Calculated properties

| Crystal | Space group | Method | Result |
|---|---|---|---|
| Mg2B3 | C2/m | MS1 | cell volume V 135.3 Å³; number of formula units Z 2 |
| LuAgSe2 | P-3m1 | r2SCAN+rVV10 | unit-cell volume (Z = 1) 91.80 Å³; volume per atom 22.95 Å³ |
| hcp Sn | P63/mmc | BEEF-vdW | unit-cell volume (2 atoms) 57.10 Å³; volume per atom 28.55 Å³ |
| Ga2SeS | P-6m2 | LDA | conventional cell volume 177.8 Å³; number of formula units Z 2; volume per atom 22.23 Å³ |